Computed values

## MnNi2Pd6 (C2/m)
DFT (r2SCAN) results
unit-cell volume (Z = 2): 254.0 Å³

## rhombohedral LaGaO3
DFT (r2SCAN) results
unit cell volume (hexagonal axes, 30 atoms): 353.7 Å³

## VGe2 (P6_222)
DFT (r2SCAN) results
conventional cell volume: 130.0 Å³
number of formula units Z: 3

## Tl2Sn2TaO5 (Cmmm)
DFT (r2SCAN) results
volume of the unit cell (20 atoms): 420.4 Å³

## OsTeS (P2_13)
r2SCAN+rVV10 results
unit cell volume (12 atoms): 220.4 Å³
volume per atom: 18.37 Å³

## UWB4 (Cmmm)
DFT (r2SCAN) results
remark: doubtful
unit cell volume: 254.1 Å³
number of formula units Z: 4
volume per atom: 10.59 Å³

## Ag2GeS3 (Cc)
DFT-PBEsol results
volume of the conventional unit cell (24 atoms): 516.2 Å³

## Ag2GaS3 (Cc)
DFT-PBEsol results
unit cell volume: 510.6 Å³
number of atoms in the cell: 24
volume per atom: 21.28 Å³